According to r2SCAN+U (on a learned potential's structures, which DFT didn't relax again where its forces were small, with any size correction from that potential's own relaxations), cubic Mg3NiO4 [Pm-3m] has an oxygen vacancy migration energy for three-dimensional diffusion of 2.34 eV. According to r²SCAN, orthorhombic Mg5Pt6Zn [Cmmm] has a width of the hyperbolic frequency range of 0.00 eV and an average imaginary part of the interband relative permittivity (800–2500 nm) of 16. At the r²SCAN level, monoclinic BaO2 [C2/c] shows an average Bader charge of Ba of 1.60 e and an average Bader charge of O of -0.80 e. At the r2SCAN+rVV10 level, trigonal Rb2HfAs2S6 [P-3] shows a hole effective mass in the ab plane of 1.2 mₑ and a c-axis hole effective mass of 15 mₑ. According to r²SCAN, bixbyite In2O3 has a Pugh ratio (K/G) of 2.62, a P-wave velocity VP of 6.02 km/s, a transverse wave speed cT of 3.03 km/s, a mean sound velocity vm of 3.39 km/s, a θD of 429 K and a minimum lattice thermal conductivity κ_min of 1.2 W/(m K). At the r²SCAN level, orthorhombic Mn4GeAs3 [Pmm2] shows a second-order elastic constant C44 of 65.7 GPa, a second-order elastic constant C55 of 34.1 GPa and a second-order elastic constant C66 of 65.5 GPa. According to r2SCAN with HSE06 band edges, a Te_Sb center in trigonal Li3HoSb2 [P-3m1] (remark: 4f levels left out) has an E(+/0) - E_VBM of 0.13 eV and an E_CBM - E(+/0) of 0.01 eV. According to HSE, the Ti_Al-Sc_Al associate in AlN (remark: shallow levels aren't counted) has a most positive stable charge state of 1 e and a most negative thermodynamically stable charge state of -1 e.